- rhombohedral SiAs2Te4 [R-3m, no. 166]: vdW-DF3-opt2 formation energy 0.0 eV/atom
- A15 Ti3Ir: HSE06 (remark: doubtful: it includes the strain energy of another functional's geometry) formation energy -0.6 eV/atom